crystal  space group  system  functional  result
InMgSn6  No. 123  -  r2SCAN  formation energy 0.14 eV per atom
Mg2N3Nb  No. 36  -  r2SCAN  elastic constant (C44) 74.3 GPa; elastic constant (C55) 72.5 GPa; elastic constant (C66) 53.0 GPa
Al4CoNb2  No. 8  -  PET-OMat-S (machine-learned potential)  formation energy -0.23 eV per atom
C30H18O6  No. 2  -  r2SCAN+rVV10  energy above hull 328 meV/atom; cohesive energy 5.44 eV/atom; density 1.51 g/cm³
BClN2Sr2  No. 62  -  HSE06  theoretical least direct gap 4.05 eV; theoretical band gap with spin-orbit coupling 3.89 eV
AgPdSn2Sr  No. 119  -  r2SCAN  states at the Fermi level 0.44 per eV per atom
BaGa3Pd  No. 63  -  r2SCAN  interband ε2 (0.5 eV) 72; interband ε2 (0.75 eV) 51; interband ε2 (1 eV) 37; interband ε2 (1.25 eV) 33; interband ε2 (1.5 eV) 24; interband ε2 (2 eV) 14
Y2CuAl3  P63/mmc  (10-10) surface, 4.8 Å film  PBEsol  surface energy 1.34 J/m²
AgAl3CoPt  No. 139  -  r2SCAN  density of states within about 0.4 eV of the Fermi level 0.217 states/eV per atom; spin polarisation near the Fermi level 10.70 %; largest spin moment on one atom 1.331 μB
AuBaSbSe3  No. 11  -  r2SCAN+rVV10  elastic constant (C44) 20.7 GPa; elastic constant (C55) 14.6 GPa; elastic constant (C66) 40.2 GPa; elastic constant (C15) -7.5 GPa; elastic constant (C25) 0.0 GPa; elastic constant (C35) -0.8 GPa
h-YInO3(10-10)/cubic ScPtSb(100) heterojunction  -  -  r2SCAN+rVV10 with HSE06 band edges  valence offset (film less substrate) -3.35 eV; conduction offset (film less substrate) -0.55 eV
Ca2MgPd4Sn3  No. 115  -  r2SCAN  reflectance (450 nm) 45 %; reflectance (550 nm) 63 %; reflectance (633 nm) 70 %; reflectance (650 nm) 70 %